Simulation summary

Formula  Space group  Theory  Result
MnKO2  P2_1/m  r2SCAN+rVV10  volume of the conventional unit cell (Z = 2) 110.3 Å³; volume per atom 13.79 Å³
B5N3As2  Amm2  r²SCAN  volume of the conventional unit cell 218.1 Å³; number of atoms in the cell 20
GeSi2N4  Pm  GGA-PBEsol  volume of the conventional unit cell (14 atoms) 155.3 Å³; volume per atom 11.09 Å³
GaCdSc2  Immm  HSE  volume of the conventional unit cell (Z = 2) 162.7 Å³; volume per atom 20.33 Å³